formula  space group  case  functional  remark  result
HfI2Cl2  P2/c  S on Cl's site  r2SCAN+rVV10, against HSE06's band edges  -  depth of the donor charge transition level from the CBM 2.92 eV; dopant acceptor level above the VBM 0.95 eV; depth ΔE of the deepest defect level from the closer of E_c and E_v 0.95 eV
K3OSb  Cm, No. 8  H_i center  r2SCAN+rVV10, against HSE06's band edges  -  depth of the donor charge transition level from the CBM 1.00 eV; acceptor level above the VBM 0.67 eV; depth ΔE of the deepest defect level from the closer of E_c and E_v 0.67 eV; E_f(H_i⁺, E_F = E_VBM) 0.36 eV
Be2CuGaTe4  I-4, No. 82  H_i center  r2SCAN, against HSE06's band edges  -  depth of the donor charge transition level from the CBM 0.84 eV; acceptor level above the VBM 0.78 eV; depth ΔE of the deepest defect level from the closer of E_c and E_v 0.78 eV; E_f(H_i⁺, E_F = E_VBM) 1.34 eV
brookite (O2Ti)  -  Bi_Ti center  r2SCAN, against HSE06's band edges  -  depth of the donor charge transition level from the CBM 1.72 eV; acceptor level above the VBM 2.14 eV; depth ΔE of the deepest defect level from the closer of E_c and E_v 1.72 eV
GaNdO4Sr  P21/c, No. 14  Si_Ga center  r2SCAN, against HSE06's band edges  4f levels left out  depth of the donor charge transition level from the CBM 0.59 eV; depth ΔE of the deepest defect level from the closer of E_c and E_v 0.59 eV
C-type AlP3O9  Cc  interstitial Cu  r2SCAN, against HSE06's band edges  -  depth of the donor charge transition level from the CBM 2.74 eV; acceptor level above the VBM 5.24 eV; depth ΔE of the deepest defect level from the closer of E_c and E_v 2.74 eV